Within PBEsol+DMFT, tetragonal TaRhNi2 in I-4m2 is found to have a linear specific heat coefficient γ of 8.112 mJ/(mol K²). the (100) tetragonal BaCoNiP2 surface in I-4m2 (t_film = 3.8 Å) was studied in PBEsol+DMFT, where its linear specific heat coefficient γ equals 17.015 mJ/(mol K²).